Within r²SCAN with HSE06 band edges, a zirconium atom occupying a scandium lattice site (Zr_{Sc}) in Ba₃Sc₄O₉ (space group R3̄m, No. 166) (site 6c at 0 0 0.16, in the growth that favours it most) is found to have a formation energy (charge +1, Fermi level at VBM) of -3.64 eV and a formation energy (charge -1, Fermi level at VBM) of 5.26 eV.
Within r2SCAN, SrZn(SO₄)₂ (space group R3̄, No. 148) is found to have a Fröhlich α (electrons) of 3.28, a polaron binding energy for electrons of 159 meV, a polaron mass for electrons of 1.1 m₀ and a mean longitudinal optical phonon energy of 46 meV.